{"formula": "CdAgNaSiO4", "sg": "I-4, #82", "xc": "DFT-r2SCAN", "volume of the conventional unit cell (16 atoms) [Å³]": 220.5}
{"formula": "intermetallic Pd8AuSn2", "sg": "C2/m, #12", "xc": "r2SCAN+rVV10", "volume of the conventional unit cell [Å³]": 349.3, "number of formula units Z": 2}